DFT results

Q: What does r2SCAN+U give for KGe$_{2}$V$_{3}$O$_{9}$ (P6$_{3}$/mmc)?
A: The unit cell volume is 409.5 Å³ and the number of formula units Z is 2.

Q: What does MACE-MPA-0+D3(BJ) (machine-learned potential) give for Sb₂SSeTe (No. 11)?
A: The volume of the conventional unit cell (10 atoms) is 277.0 Å³.

Q: What does rev-vdW-DF2 give for MoSe$_{2}$ (molybdenum selenide) (R$\bar{3}$m)?
A: The conventional cell volume (hexagonal axes, Z = 6) is 360.5 Å³ and the volume per atom is 20.03 Å³.

Q: What does r2SCAN give for Pb$_{2}$ScNbO$_{6}$ (lead scandium niobium oxide) (P4/mmm)?
A: The unit cell volume is 134.9 Å³, the number of atoms in the cell is 10 and the volume per atom is 13.49 Å³.

Q: What does rMS-RPBEl give for hexagonal TaB$_{2}$?
A: The unit-cell volume is 27.50 Å³, the number of formula units Z is 1 and the volume per atom is 9.167 Å³.

Task: estimate the r2SCAN+U result for CrGeO$_{4}$ (Pmn2$_{1}$).
Answer: cell volume V 225.6 Å³ and number of formula units Z 4

Q: What does PBEsol give for SbGa$_{2}$AlN$_{4}$ (P$\bar{4}$2m)?
A: The volume of the unit cell is 102.2 Å³ and the number of formula units Z is 1.

Task: estimate the r2SCAN result for Ba$_{12}$La$_{8}$Ti$_{8}$Nb$_{7}$SbO$_{60}$ (P3m1).
Answer: unit-cell volume 1290 Å³ and number of atoms in the cell 96

Task: estimate the PBE result for CdSnO$_{3}$ (cadmium tin oxide) (Pnma).
Answer: unit-cell volume (20 atoms) 253.6 Å³

Task: estimate the PBEsol result for K$_{2}$CdThTe$_{4}$ (potassium cadmium thorium telluride) (P2/m).
Answer: volume of the conventional unit cell (Z = 1) 281.6 Å³ and volume per atom 35.20 Å³

Q: What does r2SCAN give for Mg$_{3}$B$_{16}$ (magnesium boride) (Pm)?
A: The unit cell volume is 177.5 Å³, the number of atoms in the cell is 19 and the volume per atom is 9.340 Å³.

Q: What does r2SCAN+rVV10 give for SrEuPBr (R3m)?
A: The unit-cell volume (hexagonal axes) is 358.9 Å³ and the number of formula units Z is 3.

Task: estimate the PET-MAD-S 1.6+D3(BJ) (machine-learned potential) result for In3GaSe3S (P3m1).
Answer: unit cell volume 218.8 Å³ and number of atoms in the cell 8

Q: What does RPBE give for the Li-Ag-Sn compound Li$_{2}$AgSn (Fm$\bar{3}$m)?
A: The volume of the conventional unit cell (16 atoms) is 290.3 Å³.

Q: What does r2SCAN+rVV10 give for Sr$_{2}$Cu$_{3}$O$_{5}$ (strontium copper oxide) (Cmmm)?
A: The volume of the unit cell is 271.0 Å³ and the number of atoms in the cell is 20.

Task: estimate the r2SCAN result for RbPdAuCl4 (Imma).
Answer: unit cell volume (28 atoms) 820.7 Å³

Task: estimate the r2SCAN result for Th$_{3}$As (thorium arsenide) (Pbcm).
Answer: unit cell volume (16 atoms) 490.2 Å³

Task: estimate the LAK result for Pd2Si (P-62m).
Answer: cell volume (9 atoms) 132.9 Å³

Task: estimate the SevenNet-0 (machine-learned potential) result for HfZrTi$_{6}$N$_{8}$ (hafnium zirconium titanium nitride) (Amm2).
Answer: unit cell volume (32 atoms) 329.0 Å³

Task: estimate the r2SCAN result for Cs$_{3}$Mg$_{2}$F$_{7}$ (cesium magnesium fluoride) (I4/mmm).
Answer: volume of the conventional unit cell 404.9 Å³, number of formula units Z 2 and volume per atom 16.87 Å³

Q: What does r2SCAN give for AuInO2 (R-3m)?
A: The cell volume V (hexagonal axes) is 177.0 Å³, the number of formula units Z is 3 and the volume per atom is 14.75 Å³.

Task: estimate the r2SCAN+rVV10 result for OF$_{2}$ (Imm2).
Answer: cell volume 83.52 Å³ and number of atoms in the cell 6

Task: estimate the MACE-MPA-0 (machine-learned potential) result for ordered Sn$_{0.5}$Ge$_{0.5}$ (P6$_{3}$mc).
Answer: unit cell volume (4 atoms) 114.6 Å³

Task: estimate the CHGNet 0.3.0 (machine-learned potential) result for Li2VNbO6 (R3).
Answer: unit cell volume (hexagonal axes) 313.8 Å³ and number of formula units Z 3